TbBiTe3 (R3m) was studied in r2SCAN+rVV10 (remark: without LO-TO splitting), where its highest-frequency Γ mode without LO–TO splitting equals 154 cm^-1.

Within r2SCAN+D4, SbCl5 (P63/mmc) (remark: without LO-TO splitting) is found to have a highest-frequency Γ mode without LO–TO splitting of 383 cm^-1.